First-principles data

Q: What does r²SCAN+U give for Cr<sub>2</sub>O<sub>6</sub>Os (space group P4<sub>2</sub>/mnm)?
A: The density is 7.07 g/cm3.

Q: What does DFT (r2SCAN) give for Cs2InAlH6 (space group C2/m)?
A: The density is 3.07 g/cm3, the E<sub>compound</sub> − E<sub>competing</sub> phases is 15 meV atom⁻¹ and the E<sub>coh</sub> is 2.41 eV per atom.

Task: estimate the r²SCAN+rVV10 result for Br<sub>6</sub>LaLiRb<sub>2</sub> (space group Fm-3m).
Answer: density 3.85 g/cm3, E<sub>compound</sub> − E<sub>competing</sub> phases 66 meV atom⁻¹ and E<sub>coh</sub> 3.68 eV per atom
In the lab, Br6LaLiRb2 (elpasolite, Fm-3m) shows a density of 3.9 g/cm³ (single crystal, Ce-doped).

Q: What does r²SCAN+U give for SrVReO6 (space group P4/nmm)?
A: The density is 6.25 g/cm3, the E<sub>compound</sub> − E<sub>competing</sub> phases is 54 meV atom⁻¹ and the density of states at the Fermi level is 0.13 per eV per atom.

Q: What does DFT (r2SCAN) give for CuAcO₃ (space group Pm-3m, No. 221)?
A: The density is 9.38 g/cm3, the E<sub>compound</sub> − E<sub>competing</sub> phases is -76 meV atom⁻¹, the E<sub>coh</sub> is 5.47 eV per atom and the density of states at the Fermi level is 0.07 per eV per atom.

Task: estimate the r²SCAN+rVV10 result for CuGaI4 (space group I-4).
Answer: density 5.04 g/cm3, E<sub>compound</sub> − E<sub>competing</sub> phases -27 meV atom⁻¹ and E<sub>coh</sub> 2.62 eV per atom

Task: estimate the DFT (r2SCAN) result for Mg<sub>5</sub>Sn<sub>3</sub>Sr (space group Cmcm).
Answer: density 3.84 g/cm3, E<sub>compound</sub> − E<sub>competing</sub> phases 52 meV atom⁻¹, E<sub>coh</sub> 2.58 eV per atom and density of states at the Fermi level 0.08 per eV per atom

Q: What does LAK give for Na2Be4SiP2 (space group I4/mmm)?
A: The density is 2.20 g/cm3 and the E<sub>compound</sub> − E<sub>competing</sub> phases is 130 meV atom⁻¹.

Task: estimate the r²SCAN+rVV10 result for KP<sub>2</sub>S<sub>6</sub>Sb (space group P2<sub>1</sub>2<sub>1</sub>2<sub>1</sub>).
Answer: density 2.82 g/cm3 and E<sub>coh</sub> 3.50 eV per atom

Q: What does DFT (r2SCAN) give for Al<sub>2</sub>O<sub>4</sub>V (space group Imma)?
A: The density is 4.19 g/cm3, the E<sub>compound</sub> − E<sub>competing</sub> phases is 70 meV atom⁻¹ and the E<sub>coh</sub> is 6.27 eV per atom.

Task: estimate the r²SCAN+rVV10 result for ordered Cs<sub>0.5</sub>K<sub>0.5</sub>Sn (space group C2/c).
Answer: density 3.91 g/cm3, E<sub>compound</sub> − E<sub>competing</sub> phases 23 meV atom⁻¹ and E<sub>coh</sub> 2.55 eV per atom

Task: estimate the DFT (r2SCAN) result for BNi<sub>3</sub>P<sub>2</sub>Ti<sub>3</sub> (space group P-62m).
Answer: density 6.20 g/cm3, E<sub>compound</sub> − E<sub>competing</sub> phases 73 meV atom⁻¹, E<sub>coh</sub> 5.50 eV per atom and density of states at the Fermi level 0.55 per eV per atom

Task: estimate the DFT (r2SCAN) result for CoH<sub>6</sub>LaNi<sub>4</sub> (space group P3m1).
Answer: density 6.94 g/cm3, E<sub>compound</sub> − E<sub>competing</sub> phases 125 meV atom⁻¹, E<sub>coh</sub> 3.67 eV per atom and density of states at the Fermi level 0.03 per eV per atom

Task: estimate the r²SCAN+rVV10 result for AgBiSe<sub>4</sub>Sr<sub>2</sub> (space group Cmmm).
Answer: density 6.06 g/cm3, E<sub>compound</sub> − E<sub>competing</sub> phases 45 meV atom⁻¹ and E<sub>coh</sub> 3.87 eV per atom

Q: What does vdW-DF-cx give for CsLiPtSe<sub>3</sub> (space group P6<sub>3</sub>/mmc)?
A: The density is 5.83 g/cm3 and the E<sub>compound</sub> − E<sub>competing</sub> phases is 208 meV atom⁻¹.

Task: estimate the r²SCAN+rVV10 result for rock-salt NaCl (space group Fm-3m).
Answer: density 2.25 g/cm3, E<sub>compound</sub> − E<sub>competing</sub> phases -508 meV atom⁻¹ and E<sub>coh</sub> 3.37 eV per atom
Experiment gives it a density of 2150 kg/m³, or 2.15 g/cm³ (halite) and a cohesive energy of 3.25 eV per atom (rock-salt).

Q: What does DFT (r2SCAN) give for Cs2LaInCl6 (space group Fm-3m)?
A: The density is 3.12 g/cm3, the E<sub>compound</sub> − E<sub>competing</sub> phases is 70 meV atom⁻¹ and the E<sub>coh</sub> is 3.74 eV per atom.

Task: estimate the DFT (r2SCAN) result for AlRuTi<sub>2</sub> (space group Fm-3m).
Answer: density 6.14 g/cm3, E<sub>compound</sub> − E<sub>competing</sub> phases 155 meV atom⁻¹, E<sub>coh</sub> 5.29 eV per atom and density of states at the Fermi level 0.93 per eV per atom

Task: estimate the r²SCAN+U result for Cl<sub>2</sub>MnO<sub>8</sub> (space group R-3).
Answer: density 2.71 g/cm3

Q: What does DFT (r2SCAN) give for LaWN3 (space group R3c)?
A: The density is 9.34 g/cm3, the E<sub>compound</sub> − E<sub>competing</sub> phases is -93 meV atom⁻¹ and the E<sub>coh</sub> is 6.47 eV per atom.

Q: What does DFT (r2SCAN) give for CdSnY (space group P6<sub>3</sub>/mmc)?
A: The density is 6.90 g/cm3, the E<sub>coh</sub> is 3.39 eV per atom and the density of states at the Fermi level is 0.17 per eV per atom.

Task: estimate the r²SCAN+rVV10 result for CaLiSb (space group Pnma).
Answer: density 3.85 g/cm3, E<sub>compound</sub> − E<sub>competing</sub> phases -99 meV atom⁻¹ and E<sub>coh</sub> 3.32 eV per atom

Q: What does DFT (r2SCAN) give for Cs2PtI6 (space group Fm-3m)?
A: The density is 5.25 g/cm3, the E<sub>compound</sub> − E<sub>competing</sub> phases is -77 meV atom⁻¹ and the E<sub>coh</sub> is 2.59 eV per atom.

Q: What does DFT (r2SCAN) give for AgCl<sub>4</sub>Cs<sub>5</sub> (space group P4/mmm)?
A: The density is 4.11 g/cm3, the E<sub>compound</sub> − E<sub>competing</sub> phases is 28 meV atom⁻¹ and the E<sub>coh</sub> is 2.92 eV per atom.

Q: What does DFT-PBE give for SSeTa (space group R3m)?
A: The density is 6.88 g/cm3, the E<sub>compound</sub> − E<sub>competing</sub> phases is -3 meV atom⁻¹, the E<sub>coh</sub> is 5.55 eV per atom and the density of states at the Fermi level is 0.90 per eV per atom.

Q: What does r²SCAN+rVV10 give for Cl<sub>2</sub>Cs<sub>3</sub>F<sub>4</sub>Rh (space group I4/m)?
A: The density is 4.35 g/cm3, the E<sub>compound</sub> − E<sub>competing</sub> phases is 56 meV atom⁻¹ and the E<sub>coh</sub> is 3.76 eV per atom.

Task: estimate the r²SCAN+D4 result for P4O6 (space group Cmcm).
Answer: density 2.22 g/cm3 and E<sub>compound</sub> − E<sub>competing</sub> phases 203 meV atom⁻¹
In experiments on P4O6 (monoclinic, P21/m), the density is 2.135 g/cm³.

Task: estimate the DFT (r2SCAN) result for Al<sub>2</sub>O<sub>7</sub>SiSr<sub>2</sub> (space group P2<sub>1</sub>).
Answer: density 3.79 g/cm3, E<sub>compound</sub> − E<sub>competing</sub> phases -22 meV atom⁻¹ and E<sub>coh</sub> 6.27 eV per atom

Task: estimate the DFT (r2SCAN) result for Rh2MnSb (space group I4/mmm).
Answer: density 10.38 g/cm3, E<sub>coh</sub> 4.66 eV per atom and density of states at the Fermi level 0.32 per eV per atom

Q: What does r²SCAN+D3 give for Li<sub>3</sub>NbS<sub>4</sub> (space group P-43m)?
A: The density is 1.90 g/cm3.
As measured, Li3NbS4 (rock salt) has a density of 2.92 g/cm³ (powder, mechanochemically prepared, may contain amorphous phase, gas pycnometry).

Task: estimate the DFT (r2SCAN) result for zinc orthoborate (Zn<sub>3</sub>(BO<sub>3</sub>)<sub>2</sub>) (space group Pnnm).
Answer: density 5.00 g/cm3, E<sub>compound</sub> − E<sub>competing</sub> phases 63 meV atom⁻¹ and E<sub>coh</sub> 5.12 eV per atom

Q: What does r²SCAN+rVV10 give for RbCl3 (space group P4/mmm)?
A: The density is 2.33 g/cm3, the E<sub>compound</sub> − E<sub>competing</sub> phases is 76 meV atom⁻¹ and the E<sub>coh</sub> is 2.42 eV per atom.